DFT results

At the hybrid DFT (HSE06) level, Mo3GaC2 in P6_3/mmc shows a unit cell volume of 146.2 Å³ and a number of atoms in the cell of 12.
At the EAM (force field) level, FeAu8 in I4/mmm shows a unit-cell volume (Z = 2) of 293.4 Å³ and a volume per atom of 16.30 Å³.
According to rVV10, Sb in C2/m has a volume of the conventional unit cell of 132.9 Å³, a number of atoms in the cell of 4 and a volume per atom of 33.22 Å³.
At the hybrid DFT (HSE06) level, Au2Cu in I4/mmm shows a unit cell volume (Z = 2) of 94.53 Å³.
At the BLYP level, D019 Mg3Cd shows a cell volume of 181.4 Å³, a number of atoms in the cell of 8 and a volume per atom of 22.67 Å³.
At the DFT (r2SCAN) level, La4IrO7 in C2/m shows a cell volume V (24 atoms) of 372.7 Å³ and a volume per atom of 15.53 Å³.
According to CHGNet 0.3.0+D3(BJ) (machine-learned potential), Li2TaSbO6 in R3 has a volume of the unit cell (hexagonal axes) of 333.8 Å³ and a number of atoms in the cell of 30.
At the HSE06+D3 level, LuNiSi3 in Cmmm shows a volume of the conventional unit cell of 299.6 Å³ and a number of atoms in the cell of 20.
At the DFT (r2SCAN) level, BeCoSiO4 in I2_12_12_1 shows a unit cell volume (Z = 4) of 266.3 Å³ and a volume per atom of 9.510 Å³.
At the rev-vdW-DF2 level, Sn2TiTe2Se4 in C2/m shows a unit cell volume (Z = 2) of 482.0 Å³.
According to DFT (r2SCAN), Sr3AlWN5 in P-1 has a unit cell volume (Z = 2) of 328.4 Å³.
According to DFT (r2SCAN), Al4PAs2Sb in P-42m has a volume of the unit cell of 190.3 Å³ and a number of atoms in the cell of 8.